DFT results

compound & space group & method & remark & result \\
\hline
ThCu$_{2}$Rb$_{2}$Se$_{4}$ & C2/m & r2SCAN meta-GGA & - & unit cell volume 490.7 Å³; number of atoms in the cell 18 \\
Pt8Sn & I4/mmm & r2SCAN meta-GGA & - & unit cell volume 282.4 Å³; number of formula units Z 2 \\
SmPt3S4 & Pm-3n & r2SCAN meta-GGA & - & unit cell volume (Z = 2) 297.9 Å³ \\
AuPtIrMn & Pmmm & r2SCAN meta-GGA & not the ground state & unit cell volume (Z = 1) 60.70 Å³ \\